Computed values

Within r2SCAN+rVV10, Pt2AsP3 (Pm, monoclinic) is found to have a volume of the unit cell (6 atoms) of 99.42 Å³.

Fe4GaAl3 (Pmmm, orthorhombic) was studied in DFT-r2SCAN, where its volume of the unit cell equals 102.2 Å³ and its number of formula units Z equals 1.